First-principles data

With r2SCAN+rVV10, we obtain for the 237Np Mössbauer spectrum of Rb3Sr2NpTe6 [C2/m] an isomer shift against NpAl2 (Np) of -1 mm/s.